## indium aluminum nitride InAlN2 in Cm
PBE results
cell volume: 210.4 Å³
number of atoms in the cell: 16

## Sn3Si3N8 in R-3m
r2SCAN results
unit cell volume (hexagonal axes): 445.9 Å³
number of formula units Z: 3

## SrPtS2O in Cmcm
PET-OMat-S (machine-learned potential) results
unit cell volume (Z = 4): 402.3 Å³
volume per atom: 20.11 Å³

## TlPbI3 in R-3
r2SCAN results
volume of the conventional unit cell (hexagonal axes): 1418 Å³
number of atoms in the cell: 30

## beta-Y2Si2O7 in C2/m
HSE06 results
unit cell volume (22 atoms): 286.2 Å³
volume per atom: 13.01 Å³

## lead fluoride PbF4 in C2/c
PET-MAD-S 1.6+D3(BJ) (machine-learned potential) results
cell volume V: 246.0 Å³
number of formula units Z: 4

## CoCuNi in P3m1
EAM (force field) results
unit cell volume (Z = 1): 33.77 Å³

## La4Y4SnGe3O2 in Amm2
r2SCAN results
cell volume V: 701.5 Å³
number of formula units Z: 2
volume per atom: 25.06 Å³

## CdZn2SeTe2 in P3m1
r2SCAN results
volume of the unit cell (Z = 1): 171.9 Å³

## ZrFe4P2 in P42/mnm
PBEsol results
cell volume (Z = 2): 162.8 Å³
volume per atom: 11.63 Å³

## Nb-V-Zn compound Nb4VZn in Amm2
HSE06 results
cell volume (12 atoms): 197.8 Å³
volume per atom: 16.49 Å³

## GeSe3 in Cmce
r2SCAN+rVV10 results
unit cell volume (32 atoms): 911.7 Å³

## NiAs-type AlAs
WC results
unit cell volume: 72.43 Å³
number of formula units Z: 2
volume per atom: 18.11 Å³

## Te in Pm-3m
PBE+D3(BJ) results
unit cell volume: 31.32 Å³
number of atoms in the cell: 1
volume per atom: 31.32 Å³

## strontium palladium tin germanide Sr2Pd3SnGe4 in P-4m2
r2SCAN results
unit cell volume: 208.2 Å³
number of atoms in the cell: 10

## Tl-In-Ga-Pb compound TlInGaPb3 in Pmmn
r2SCAN results
unit cell volume: 341.6 Å³
number of formula units Z: 2

## Sr2InVO6 in Fm-3m
MACE-MPA-0 (machine-learned potential) results
unit cell volume: 523.6 Å³
number of atoms in the cell: 40
volume per atom: 13.09 Å³

## titanium vanadium oxide TiVO4 in P21
r2SCAN+rVV10 results
unit cell volume: 121.4 Å³
number of formula units Z: 2

## RbScHBP2O9 in P-1
r2SCAN results
volume of the unit cell (30 atoms): 371.7 Å³

## Ca-Sn compound Ca3Sn in Pm-3m
r2SCAN results
unit cell volume (4 atoms): 124.8 Å³

## ScGaSiO5 in Pnma
r2SCAN results
volume of the unit cell: 393.0 Å³
number of atoms in the cell: 32

## indium aluminum oxide InAlO3 in R32
PBE results
conventional cell volume (hexagonal axes, 30 atoms): 330.1 Å³

## thallium chromium sulfide TlCrS2 in R-3m
PBE results
volume of the unit cell (hexagonal axes): 251.3 Å³
number of formula units Z: 3
volume per atom: 20.94 Å³

## ZrTi2O2 in Cmmm
r2SCAN results
cell volume V: 122.4 Å³
number of formula units Z: 2
volume per atom: 12.24 Å³

## CaSn2Se3 in I4/mmm
rev-vdW-DF2 results
unit cell volume: 334.9 Å³
number of atoms in the cell: 12

## Nb3V2N5 in C2/m
PBE results
remark: not the ground state
conventional cell volume: 201.5 Å³
number of atoms in the cell: 20

## niobium nitride NbN in P63mc
PBE results
unit cell volume (4 atoms): 53.14 Å³

## strontium magnesium germanide Sr3Mg4Ge4 in Immm
r2SCAN results
unit cell volume: 533.3 Å³
number of atoms in the cell: 22
volume per atom: 24.24 Å³

## strontium hafnium titanium oxide Sr24Hf5TiO36 in P-3
r2SCAN0 results
volume of the conventional unit cell (66 atoms): 1012 Å³

## Mn-Ga compound MnGa in P213
r2SCAN results
unit cell volume: 115.9 Å³
number of formula units Z: 4

## Cu2BeSiTe4 in I-42m
r2SCAN+rVV10 results
cell volume (16 atoms): 397.0 Å³

## rock-salt InP
PBEsol results
cell volume (8 atoms): 162.4 Å³